{"formula": "ScGa6Al2", "sg": "#14", "xc": "r²SCAN", "interband ε2 (0.5 eV)": 167, "interband ε2 (0.75 eV)": 117, "interband ε2 (1 eV)": 79, "interband ε2 (1.25 eV)": 64, "interband ε2 (1.5 eV)": 52, "interband ε2 (2 eV)": 32}
{"formula": "Ta2Ru6C", "sg": "#225", "xc": "r²SCAN", "interband ε2 (3 eV)": 37, "interband ε2 (5 eV)": 15}
{"formula": "Mn5Fe3", "sg": "#65", "xc": "r²SCAN", "interband ε2 (0.5 eV)": 43, "interband ε2 (0.75 eV)": 31, "interband ε2 (1 eV)": 36, "interband ε2 (1.25 eV)": 38, "interband ε2 (1.5 eV)": 42, "interband ε2 (2 eV)": 33}
{"formula": "SrCu3Ag2", "sg": "#191", "xc": "r²SCAN", "interband ε2 (3 eV)": 5.8, "interband ε2 (5 eV)": 3.1}
{"formula": "La4Pt2In5", "sg": "#10", "xc": "r²SCAN", "interband ε2 (3 eV)": 11, "interband ε2 (5 eV)": 7.4}
{"formula": "Dy4BIBr4", "sg": "#12", "xc": "r2SCAN+rVV10", "interband ε2 (0.5 eV)": 7.8, "interband ε2 (0.75 eV)": 1.8, "interband ε2 (1 eV)": 0.34, "interband ε2 (1.25 eV)": 1.1, "interband ε2 (1.5 eV)": 2.4, "interband ε2 (2 eV)": 3.9}
{"formula": "Er2Au2In", "sg": "#127", "xc": "r²SCAN", "interband ε2 (0.5 eV)": 56, "interband ε2 (0.75 eV)": 52, "interband ε2 (1 eV)": 41, "interband ε2 (1.25 eV)": 31, "interband ε2 (1.5 eV)": 23, "interband ε2 (2 eV)": 14}
{"formula": "BaNbS4", "sg": "#15", "xc": "r2SCAN+rVV10", "interband ε2 (3 eV)": 5.7, "interband ε2 (5 eV)": 6.7}